K2PbMo2O8 [R-3m] by r2SCAN (remark: doubtful) → mean electron effective mass 1.54 m_e
LiBa3Ni2N3 [Cccm, orthorhombic] by r2SCAN (remark: the magnetic order is undecided) → largest atomic moment 0.65 μB, magnetisation 0.12 T, size of the spin polarisation at Fermi level 18 %, lead of parallel spins over the best other order 0.0 meV per magnetic atom
Pb2Ti3O8 [C2/m, monoclinic], hole transport by HSE06 with spin–orbit coupling → Seebeck coefficient at 600 K (doping 1e+18 per cm³) 548 μV/K, Seebeck coefficient at 600 K (doping 1e+19 per cm³) 351 μV/K, Seebeck coefficient at 600 K (doping 1e+20 per cm³) 168 μV/K, Seebeck coefficient at 600 K (doping 1e+21 per cm³) 50 μV/K
frolovite (Ca[B(OH)4]2) by r²SCAN+rVV10 → density 2.33 g/cm³; vs experiment: density = 2.14 g/cm³ (frolovite)
MgTi2O5 [Cmc21, orthorhombic] by r2SCAN (remark: signs depend on the cell's orientation) → ions' part of the Pockels coefficient (r33) -8.74 pm/V, ions' part of the Pockels coefficient (r13) -6.05 pm/V, ions' part of the Pockels coefficient (r42) -0.51 pm/V, ions' part of the Pockels coefficient (r51) 0.12 pm/V, ions' part of the Pockels coefficient (r23) -0.09 pm/V
CsSmSiS4 [P212121, orthorhombic], Sm-on-Cs antisite defect (Sm_Cs) by DD-RSH-CAM (remark: 4f levels left out) → transition level above valence band (+2/+1) 2.70 eV, transition level below conduction band (+2/+1) 1.98 eV, transition level above valence band (+1/0) 3.66 eV, transition level below conduction band (+1/0) 1.01 eV, transition level above valence band (0/-1) 4.30 eV, transition level below conduction band (0/-1) 0.38 eV
BiSb7 [R3m] by MACE-MPA-0 (machine-learned potential) → volume 33.0 Å³/atom
HfTiCSi [Pm, monoclinic] by r2SCAN → density of states within about 0.4 eV of the Fermi level 0.377 states/eV per atom
Cu2HfTe3 [P21/m, monoclinic] by r²SCAN+rVV10 → field gradient Vzz (Hf) -3.98 ×10²¹ V/m², field gradient's asymmetry (Hf) 0.42, quadrupole coupling size (Hf) 325 MHz, highest NQR line (Hf) 68.3 MHz
Sr4GaTaO8 [Cmmm, orthorhombic] by r2SCAN → mean on site force constant (Sr) 115 N/m, mean on site force constant (Ga) 270 N/m, mean on site force constant (Ta) 557 N/m, mean on site force constant (O) 178 N/m
CaCu3O4 [Cmmm, orthorhombic] by HSE06 → sizes of the largest moments within atomic spheres (Cu) 0.69 μB
ordered Sr0.75Ca0.25S [Cmmm, orthorhombic], hole transport by r²SCAN with spin–orbit coupling → Seebeck coefficient at 600 K (doping 1e+18 per cm³) 660 μV/K, Seebeck coefficient at 600 K (doping 1e+19 per cm³) 462 μV/K, Seebeck coefficient at 600 K (doping 1e+20 per cm³) 272 μV/K, Seebeck coefficient at 600 K (doping 1e+21 per cm³) 120 μV/K
La6Te3SeS2 [C2/m, monoclinic] by r²SCAN+rVV10 → calculated band gap with spin-orbit coupling 0.00 eV
GaAl3As3Sb [P3m1, trigonal], biaxially strained by +1.2% in the (0001) plane by MS2 → energy relative to the unstrained cell 3.310 meV/atom, mean in-plane stress, positive in tension 1.808 GPa
ZnC [P63/mmc, hexagonal] by r²SCAN+rVV10 → plasma frequency 6.09 eV, rms Fermi velocity 11.6 ×10⁵ m/s, resistivity times mean free path 16.1 ×10⁻¹⁶ Ω m², lowest plasma frequency 1.11 eV, highest plasma frequency 7.42 eV, resistivity times mean free path along best axis 10.9 ×10⁻¹⁶ Ω m²
Na3Ce2PuS6 [C2/m] by r2SCAN → mean Bader basin volume (Na) 9.7 Å³, mean Bader basin volume (Ce) 20.3 Å³, mean Bader basin volume (Pu) 20.7 Å³, mean Bader basin volume (S) 34.1 Å³
Sc4Ga3Sn [Pmm2, orthorhombic] by r2SCAN → states at Fermi level with spin-orbit coupling 0.79 per eV per atom
NiCuC4N4 [Cmcm, orthorhombic] by LDA (remark: doubtful: the run may have ended in a false, metastable or unconverged electronic or spin state) → largest spin moment on one atom 0.000 μB
KAlB14 [Imma, orthorhombic] by r2SCAN → formation energy -0.11 eV/atom
Sr2AgO3 [Immm, orthorhombic] by r²SCANh → largest atomic moment 0.25 μB, magnetisation 0.00 T
HfNbO4 [Cmmm, orthorhombic] by r2SCAN → mean electron effective mass 1.40 m_e
Cr5Se6S2(11-1) [C2/m, monoclinic] by r2SCAN → work function 5.51 eV
Ti4ZnSnC2 [P-6m2, hexagonal] by r2SCAN → interband ε2 (3 eV) 15, interband ε2 (5 eV) 11
Mg3CdTe4 [P-43m], (210) surface, ending in Cd (out of MgCd) over half a plane of Te, half a plane of Mg and 2 Te, from the bulk band edges by HSE06 → surface electron affinity 3.22 eV
double-layer Bi2TeSe2 by r²SCAN+rVV10 (remark: this method failed a lab check: work of separation) → work of separation 0.297 J/m²
ZrNb2C2 [Immm] by r2SCAN → formation energy -0.74 eV/atom
Rb2AuLiSe2 [C2/m, monoclinic] by r2SCAN → lowest optical phonon at the zone centre (negative if imaginary) 25.59 cm⁻¹, mean electronic relative permittivity 3.544, long-wavelength refractive index (mean over directions) 1.883
In2S3 [Imm2, orthorhombic] by r²SCAN+rVV10 → mean Bader basin volume (In) 18.9 Å³, mean Bader basin volume (S) 30.5 Å³
Ba2MoF7 [P1] by r²SCAN+U → density 5.16 g/cm³
ScAlN2 [P4/mmm], +1.6% biaxial strain in the (001) plane, other dimensions held by PET-MAD-S 1.6 (machine-learned potential) → energy relative to the unstrained cell 7.965 meV/atom, mean in-plane stress, positive in tension 7.641 GPa
luzonite Ga3AlAs4 [P-43m], Ga vacancy by r²SCAN with HSE06 band edges (remark: further charges may be stable) → transition level above valence band (+3/+1) 0.26 eV, transition level below conduction band (+3/+1) 1.40 eV, transition level above valence band (+1/-1) 0.26 eV, transition level below conduction band (+1/-1) 1.40 eV, transition level above valence band (-1/-2) 0.68 eV, transition level below conduction band (-1/-2) 0.98 eV
Pd(NO3)2 [P21/c] by r²SCAN+rVV10 → rms displacement at 298 K (O, a) 0.140 Å, rms displacement at 298 K (O, b) 0.142 Å, rms displacement at 298 K (O, c) 0.121 Å